Computed values

Crystal & Symmetry & Method & Remark & Result \\
\hline
LuFeO3 & R-3c, no. 167 & DFT (PBEsol) & doubtful & volume of the conventional unit cell (hexagonal axes, Z = 6) 302.6 Å³; volume per atom 10.09 Å³ \\
CdCu2I4 & I-42m, no. 121 & MS0 & - & volume of the conventional unit cell (Z = 2) 465.2 Å³; volume per atom 33.23 Å³ \\
Ga4AlP4Sb & Imm2, no. 44 & GFN1-xTB (tight binding) & - & volume of the conventional unit cell 462.8 Å³; number of atoms in the cell 20 \\
Ca2NiH6 & I4/mmm, no. 139 & r2SCAN meta-GGA & - & volume of the conventional unit cell (18 atoms) 163.8 Å³ \\
Ni3Zn3Ga2 & Pmmm, no. 47 & SOGGA11 & - & volume of the conventional unit cell (Z = 1) 110.6 Å³ \\
Cd2ReC2 & Imm2, no. 44 & MACE-MPA-0 (machine-learned potential) & - & volume of the conventional unit cell (10 atoms) 186.2 Å³ \\
CaY3 & P4/mmm, no. 123 & WC & - & volume of the conventional unit cell 131.3 Å³; number of formula units Z 1; volume per atom 32.83 Å³ \\
ZnAl2Se2S2 & P-42m, no. 111 & MS1 & - & volume of the conventional unit cell (14 atoms) 315.4 Å³ \\
WAl & Cmmm & r2SCAN meta-GGA & - & volume of the conventional unit cell 60.76 Å³; number of atoms in the cell 4 \\
NiCuZn2Se4 & I-42m, no. 121 & DFT (PBEsol) & - & volume of the conventional unit cell 330.2 Å³; number of atoms in the cell 16 \\
Ga2AlAs3 & Imm2, no. 44 & MACE-MPA-0 (machine-learned potential) & - & volume of the conventional unit cell (Z = 2) 282.6 Å³ \\
CaZnCr4S8 & F-43m, no. 216 & PET-OMat-S (machine-learned potential) & - & volume of the conventional unit cell 1095 Å³; number of atoms in the cell 56 \\